Calculated properties

Within DFT (r2SCAN), Sc2NiPtGa4 (space group #38) is found to have a ρλ along the worst axis of 25.7 ×10⁻¹⁶ Ω m².
Within DFT (r2SCAN), chalcopyrite zinc germanium phosphide (space group #122) (at T = 300 K) is found to have a median heat-carrier MFP of 510 nm, a median phonon group velocity (heat-carrying modes) of 3.3 km s⁻¹ and a median lifetime of heat-carrying phonons of 130 ps.
MoF4 (space group Fmmm) was studied in r2SCAN+U+rVV10, where its c-axis hole effective mass equals 6.1 m_e and its mh* (∥ b) equals 11 m_e.
A carbon atom occupying a phosphorus lattice site (CP) in magnesium silicon phosphide (MgSiP2) (space group #33) (site 4a: 0.05 0.61 0.36) was studied in hybrid DFT (HSE06) (remark: further charges may be stable), where its (+/0) level relative to the valence band maximum equals 0.02 eV, its (+/0) level's depth below the conduction band minimum equals 2.52 eV, its (0/−) level relative to the valence band maximum equals 0.31 eV and its (0/−) level's depth below the conduction band minimum equals 2.23 eV.
Sc3PtAl3Si2 (space group #189) was studied in DFT (r2SCAN), where its N(EF) equals 0.41 per eV per atom.
calcium hexafluorosilicate (CaSiF6) (space group #148) was studied in DFT (r2SCAN), where its band gap Eg neglecting spin-orbit coupling (r2SCAN) equals 8.74 eV.
Ni4Au2Ag3 (space group #12) (at the lattice parameters of Pd4Au2Ag3) was studied in DFT (r2SCAN), where its spin polarisation of the electronic states near the Fermi level equals -60.21 % and its maximum site-projected spin moment equals 0.810 μ_B.
Within r2SCAN + SOC, TaOCl2 (space group C2/m) is found to have a r2SCAN-calculated gap including spin-orbit effects of 1.12 eV.